vacancy-ordered double perovskite K₂PtBr₆ (Fm3̄m) / LDA / cell volume 996.7 Å³ / number of formula units Z 4
SrAs (R3̄m) / r2SCAN+rVV10 / cell volume (hexagonal axes) 1650 Å³ / number of formula units Z 27
YZn₁₅V₁₆O₄₈ (P1) / r2SCAN+U / cell volume (Z = 1) 859.2 Å³
TlAg₂OsCl₈ (P1̄) / r2SCAN+rVV10 / cell volume 290.4 Å³ / number of formula units Z 1 / volume per atom 24.20 Å³